Computed values

Q: What does HSE06 with spin–orbit coupling give for p-type transport in titanite-type CaGe$_{2}$O$_{5}$ (C2/c)?
A: The S (300 K, doping 1e+18 cm⁻³) is 715 uV/K, the S (300 K, doping 1e+19 cm⁻³) is 516 uV/K, the S (300 K, doping 1e+20 cm⁻³) is 320 uV/K and the S (300 K, doping 1e+21 cm⁻³) is 136 uV/K.

Task: estimate the r2SCAN with spin–orbit coupling result for n-type carriers in LaTiTaO$_{6}$ (C2) (remark: The electrons are so heavy that they may hop rather than move in bands, which the calculation assumes).
Answer: S (300 K, doping 1e+18 cm⁻³) -740 uV/K, S (300 K, doping 1e+19 cm⁻³) -541 uV/K, S (300 K, doping 1e+20 cm⁻³) -344 uV/K and S (300 K, doping 1e+21 cm⁻³) -154 uV/K

Task: estimate the HSE06 with spin–orbit coupling result for electrons in Sr2BiGaO6 (I4/m).
Answer: S (300 K, doping 1e+18 cm⁻³) -342 uV/K, S (300 K, doping 1e+19 cm⁻³) -158 uV/K and S (300 K, doping 1e+20 cm⁻³) -44 uV/K

Q: What does HSE06 with spin–orbit coupling give for electrons in Pb2WO5 (C2/m)?
A: The S (300 K, doping 1e+18 cm⁻³) is -533 uV/K, the S (300 K, doping 1e+19 cm⁻³) is -336 uV/K, the S (300 K, doping 1e+20 cm⁻³) is -148 uV/K and the S (300 K, doping 1e+21 cm⁻³) is -29 uV/K.